DFT results

r2SCAN+U predicts that tetragonal MnPaSi2O8 (I-4m2) has a magnetic moment per formula unit of 4.01 μB.

r2SCAN gives TaCrB4 (Immm) a net moment per formula unit of 0.00 μB.

r2SCAN+rVV10 predicts that tetragonal NaAgF4 (I4/mcm) has a magnetic moment of 0.00 μB/formula unit.

r2SCAN predicts that orthorhombic CaMoO3 (Imma) has a magnetic moment per formula unit of 0.00 μB.

HSE06+D3 predicts that fcc RuH has a magnetic moment per formula unit of 0.00 μB.

r2SCAN gives hexagonal Nb4ZnC3 (P6_3/mmc) a magnetic moment of 0.00 μB per formula unit.

LDA predicts that tetragonal IrCo8 (I4/mmm) has a net magnetisation of 11.80 μB per formula unit.

r2SCAN gives cubic CdMn6O8 (Fm-3m) a total magnetic moment per formula unit of 9.29 μB.

r2SCAN gives tetragonal Ti2MnAu9 (P4/mmm) (remark: another spin order may be lower) a total spin moment of 8.07 μB per formula unit.

PBEsol predicts that triclinic Rb2Tl8S5 (P1) has a net moment of 0.00 μB/formula unit.

r2SCAN predicts that tetragonal ReIr2Ge5As2 (I4mm) has a net magnetic moment of 0.00 μB per formula unit.

r2SCAN0 predicts that orthorhombic Rb2HfO3 (Cmcm) has a total magnetic moment of 0.00 μB per formula unit.

HSEsol predicts that triclinic Cu2BH3S4 (P1) has a total spin moment per formula unit of 0.00 μB.

r2SCAN+rVV10 gives monoclinic Fe2HfSe4 (P2/m) a magnetic moment per formula unit of 0.00 μB.

r2SCAN predicts that rhombohedral InAl4 (R-3m) has a magnetic moment per formula unit of 0.00 μB.

r2SCAN+rVV10 gives hexagonal BaAlSi (P-6m2) a magnetic moment of 0.00 μB/formula unit.

r2SCAN+rVV10 predicts that CuInSnS4 thiospinel (Imma) has a magnetic moment of 0.00 μB per formula unit.

r2SCAN predicts that LuAl3Se6 (P-31c) has a total spin moment per formula unit of 0.00 μB.

HSE06 gives MgY2MnB (P4/mmm) (remark: another spin order may be lower) a net moment of 2.37 μB/formula unit.

BLYP gives monoclinic CuCd(SeO3)2 (P2_1/c) (remark: it relaxed far from the starting structure; in its own antiferromagnetic order) a total spin moment per formula unit of 0.00 μB.

vdW-DF-cx predicts that rutile CrO2 (P4_2/mnm) has a total spin moment of 2.00 μB per formula unit.

r2SCAN+rVV10 predicts that triclinic NiFe2V4B7N7Br6Cl8 (P1) (remark: the magnetic order is undecided) has a total spin moment of 0.00 μB per formula unit.

PBE predicts that cubic Ti6Co8Ni8Si7 (Fm-3m) has a net magnetisation of 0.00 μB per formula unit.

PBE gives C15 ThIr2 a net moment of 0.00 μB/formula unit.